DFT results

Zr3Ni2Cu4 (P-62m) was studied in r2SCAN (remark: metallic, and in good metals electrons carry most of the heat), where its bulk over shear modulus equals 3.06, its longitudinal sound speed equals 5.19 km/s, its transverse sound speed equals 2.48 km/s, its mean sound speed equals 2.79 km/s, its Debye temperature equals 337 K and its minimum lattice thermal conductivity equals 0.93 W/(m K).
Within r2SCAN, Sr2Ni2Ga3 (C2/m) is found to have an elastic constant (C46) of 3.5 GPa.
Within HSE12s, a neutral Ta-site vacancy (VTa) (next to 4 Se and 2 Te) in Ta2Mo2Se7Te (Pm) (24-atom cell) is found to have a density of states within about 0.4 eV of the Fermi level of 0.353 states/eV per atom.
Within LDA, Li2ZnSnS4 (I-42m) is found to have a hole mass (harmonic mean over directions) of 0.533 m_e, a shear modulus (Hill average) of 19.58 GPa, a Young's modulus (Hill average) of 51.95 GPa, an elastic constant C11 of 69.54 GPa and an elastic constant C12 of 51.57 GPa.